Computed values

As measured, Y3Al5O12 (Ia-3d) has a density of 4.55 g/cm³ (YAG). Calculations on YAG (Y3Al5O12) [Ia-3d] with r²SCAN yield a ΔE_hull of 0.0 meV atom⁻¹, an E_coh of 6.80 eV per atom and a mass per unit volume of 4.55 g/cm³.
With r²SCAN, we obtain for BeZn3S4 [R3m, rhombohedral] a Vzz at the Be nucleus of -0.115 ×10²¹ V/m², an EFG asymmetry parameter η at the Be site of 0.00, a magnitude of e²qQ/h at the Be site of 0.147 MHz and a position of the highest-frequency peak in the beryllium NQR spectrum of 0.074 MHz.
Calculations on half-Heusler SnAuEr with r2SCAN + spin-orbit coupling (remark: The undoped crystal's own electrons and holes change the coefficient by 10 μV/K or more up to 10²⁰ per cm³ at 300 K, up to 10²⁰ at 600 K and up to 10²⁰ at 900 K, and the second set's often at heavier doping and lower temperature too. Those values, of which some even have their sign reversed, hang on the overlap, and on giving electrons and holes the same relaxation time. r2SCAN can close a real gap. In the DFT code and without spin-orbit coupling, HSE06 gives these bands a gap of 0.20 eV) yield an intrinsic conductivity per unit relaxation time (σ/τ) at room temperature of 5.8 ×10¹⁸ per Ω m s, an intrinsic conductivity per unit relaxation time (σ/τ) at T = 600 K of 10 ×10¹⁸ per Ω m s and an intrinsic conductivity per unit relaxation time (σ/τ) at T = 900 K of 16 ×10¹⁸ per Ω m s.
Calculations on a neutral vacant Al site (VAl) in AlFe3N4 [R3m, rhombohedral] (32-atom host supercell, chemical potentials taken from the elemental phases) with SevenNet-0 (machine-learned potential) yield a ΔEf of 3.85 eV.
Calculations on Ni4V3As4 [Pm, monoclinic] with r²SCAN yield a stiffness matrix element C11 of 195 GPa, a stiffness matrix element C12 of 93.1 GPa, a stiffness matrix element C13 of 85.5 GPa, a stiffness matrix element C22 of 224 GPa, a stiffness matrix element C23 of 99.6 GPa and a stiffness matrix element C33 of 283 GPa.
With r2SCAN+rVV10, we obtain for Cc Ga2Se3(010) on F-43m ScNiSb(110) an interface separation energy of 1.35 J/m2, a shortest film–substrate distance of 2.24 Å and an interface dipole Δ of 0.706 eV.
With r²SCAN, we obtain for Ta2Sc3C4 [C2/m, monoclinic] a compression modulus of 164 GPa.
With PBEsol+DMFT, we obtain for PbCo2F6 [P-31m] a largest long-lived d-shell local moment in the paramagnetic state of 2.927 μB and a maximum equal-time d-shell moment of 2.939 μB.
Calculations on C22H20N2O18U2 [P-1, triclinic] with r2SCAN+rVV10 yield a computed minimum direct band gap with spin-orbit coupling of 2.09 eV.
With MS0, we obtain for ZrLiNaSe3 [C2/m, monoclinic] ((001)-plane biaxial strain: +1.6%) a computed band gap Eg of 1.66 eV.
Calculations on ordered CdSn0.5Ge0.5P2 [I-4, tetragonal] with r²SCAN yield a Cd root mean square displacement (1D RMSD) at 0 K of 0.045 Å, a Sn root mean square displacement (1D RMSD) at 0 K of 0.038 Å, a Ge root mean square displacement (1D RMSD) at 0 K of 0.041 Å and a P root mean square displacement (1D RMSD) at 0 K of 0.049 Å.
In experiments on Ga2S3 (γ, F-43m), the zone-centre LO phonon is 10.8 THz (298 K, infrared reflectivity). Calculations on monoclinic digallium trisulfide with GGA-PBE (remark: the highest of several in any direction) yield a longitudinal optical phonon frequency at the Γ point of 409 cm⁻¹.
With r²SCAN, we obtain for Al2Ni4Ti3 [P-3m1, trigonal] a Wulff shape elongation of 1, an equilibrium crystal shape (ECS) flatness of 1.03, an area fraction of the dominant facet family in the Wulff shape of 25.2 %, a Wulff-averaged surface energy of 2.13 J/m2, an E_f of a 5 nm nanoparticle of -0.334 eV per atom and an ECS sphericity of 0.95.
Calculations on Sn2Zn3Na2S8 [Pc, monoclinic] with r²SCAN yield a net magnetization of 0.00 Bohr magnetons per atom.
With r2SCAN+rVV10, we obtain for C2H7N7O [P21/c, monoclinic] an electron effective mass for density of states calculations of 12 m0, a conduction band effective density of states Nc at room temperature of 1.1e+21 cm⁻³, an energy offset of the second conduction band from the first of 0.00 eV, a valence-band hole effective mass of 45 m0, a valence-band density-of-states effective mass of 17 m0 and a Nv at room temperature of 1.7e+21 cm⁻³.
Calculations on Rb2Cd3Br8 [C2/m] with r2SCAN+rVV10 yield a ΔE_hull of 44 meV atom⁻¹, an E_coh of 2.67 eV per atom and a mass per unit volume of 4.23 g/cm³.
Calculations on Mg on the La site (MgLa) in ZnLaSbO [P4/nmm, tetragonal] (under the most favorable growth conditions for the defect) with r2SCAN with HSE06 band edges yield a defect formation energy of the 0 charge state for EF at the valence band edge of 1.49 eV and a defect formation energy of the -1 charge state for EF at the valence band edge of 1.50 eV.
Calculations on Al2Cu2PdNiHf2 [P-4m2, tetragonal] with r²SCAN yield a width of the photon-energy range with hyperbolic dispersion of 0.00 eV and a mean interband ε″ (800–2500 nm) of 31.
With r2SCAN with HSE06 band edges, we obtain for an O interstitial (O_i) in Nb2Mg4O9 [P-3c1, trigonal] a PL FWHM (300 K, electron capture, initial charge -1) of 0.73 eV.
With r2SCAN+rVV10, we obtain for CsAs4O6Br [P6/mmm] a mn* parallel to the (001) plane of 0.35 m0 and an electron effective mass along c of 1.1 m0.
With r²SCAN, we obtain for Ba2SrAu6 [P6/mmm] a cell volume per atom of 27.5 Å3/atom.
Calculations on Al3Sc(111) on PtCoO2(01−12) (delafossite structure) with r2SCAN+rVV10 yield an interfacial separation of 1.50 Å.
Calculations on As on the W site (AsW) in 2H-tungsten(IV) telluride (1/8 substitution) with HISS (remark: doubtful) yield a total spin magnetic moment of the cell of 0.500 μB and a max. atomic spin moment ms of 0.599 μB.
Calculations on Nb3LaBa4O12 [Fmm2, orthorhombic] with r²SCAN yield a net magnetization of 0.00 Bohr magnetons per atom.